Calculated properties

r2SCAN run on Na2AcAlH8 [P2/m] finished: electron density-of-states effective mass = 0.73 m₀, conduction band effective density of states Nc at 300 K = 1.6e+19 cm⁻³, energy difference between the first and second conduction bands = 1.58 eV, valence-band hole effective mass = 0.81 m₀, hole DOS mass mdh = 1.5 m₀, effective density of states for holes at T = 300 K = 4.8e+19 cm⁻³
r2SCAN run on defect chalcopyrite CdGa2S4 [I-4] finished: calculated min. direct gap = 2.72 eV; vs lab value: smallest direct gap = 3.44 eV (direct, optical absorption)
r2SCAN+rVV10 run on rhombohedral NpBr2F [R3m, no. 160] finished: electric field gradient Vzz at F = -5.78 ×10²¹ V/m², EFG asymmetry parameter η at the F site = 0.00
HSE06 + SOC run on InAlN (In fraction 0.125)/AlGaN (Al fraction 0.3125), coherently strained to (0001)-oriented GaN (remark: this method failed a lab check: barrier for holes) finished: valence-band edge of the first layer above that of the second layer = -0.228 eV
HSE06 run on orthorhombic BaPbIn2N2 [Imma, no. 74] finished: volume = 22.4 Å³/atom
PBEsol run on tetragonal Ta2WMo3N4 [P4mm, no. 99], N-site C (site 2 of 4), 1 out of 16 finished: N(E) within ~0.4 eV of EF = 0.305 states/eV per atom
r2SCAN+rVV10 with HSE06 band edges run on monoclinic Ba5SnTe6 [C2/m, no. 12], antisite Te on the Sn sublattice (remark: further charges may be stable) finished: zero-phonon line (ZPL) for electron capture at q = -1 = 1.25 eV, relaxation energy for electron capture in charge state -1 = 0.58 eV, avg. phonon energy (e⁻ capture at q = -1) = 12 meV, lower limit of the Huang-Rhys parameter for electron capture at q = -1 = 48.2, classical barrier height Eb for radiationless electron capture at defect charge -1 = 0.19 eV, luminescence band maximum for radiative capture of an electron by the defect with charge -1 = 0.67 eV
r2SCAN run on monoclinic La2NpTaN6 [P2_1/c, no. 14] finished: E_form = -1.44 eV/atom